Ag1 S2 Y1 [Pnma, #62]; DFT-r2SCAN; Pugh's ratio B/G: 2.27; speed of longitudinal sound waves: 4.85 km s⁻¹; vt: 2.56 km s⁻¹; Debye-averaged speed of sound: 2.86 km s⁻¹; Debye characteristic temperature: 310 K; κ_min: 0.74 W m-1 K-1
Au2 Br1 Cs3 [P4/mmm, #123]; MACE-MPA-0 (machine-learned potential); lowest ω_opt(Γ) (< 0 if imaginary): 19.83 1/cm
V4CrRu5 [P4/mmm]; DFT-r2SCAN; n(V 3d) per atom summed over filled states: 3.8; centre of gravity of the occupied V 3d states with respect to the Fermi energy: -2.88 eV; n(Cr 3d) per atom summed over filled states: 4.9; centre of gravity of the occupied Cr 3d states with respect to the Fermi energy: -1.86 eV; n(Ru 4d) per atom summed over filled states: 7.3; centre of gravity of the occupied Ru 4d states with respect to the Fermi energy: -3.44 eV
K2NaInAs2 [Ibam]; r2SCAN+rVV10 (remark: without LO-TO splitting); ω_max(Γ): 215 1/cm
Ge2 S5 Sb2 [P-3m1, #164]; HSE06 with spin–orbit coupling; intrinsic Saa(600 K): -55 μV K⁻¹; intrinsic Saa(900 K): -69 μV K⁻¹; c-axis Seebeck coefficient αc (undoped, T = 300 K): -35 μV K⁻¹; c-axis Seebeck coefficient αc (undoped, T = 600 K): -38 μV K⁻¹
Mn1 Pt3 Se8 [R-3m, #166], at 300 K; r2SCAN+rVV10; κ-weighted median phonon group velocity for transport along the most conductive direction: 1.9 km s⁻¹; median relaxation time of heat-carrying phonons along the highest-κ direction: 47 ps
ordered Mg0.5Zn0.5Ir [C2/m, #12]; DFT-r2SCAN; interband ε2 averaged over 800–2500 nm: 26
Ca1 Hf1 O5 Si1 [C2/c, #15]; DFT-r2SCAN (remark: has imaginary modes); high-frequency dielectric constant: 3.34; optical index n: 1.83; optical anisotropy Δn: 0.067; reflectivity below the band gap: 0.086; αe: 10.6 Å³ per formula unit; highest longitudinal-optic (LO) polar mode frequency: 1005 1/cm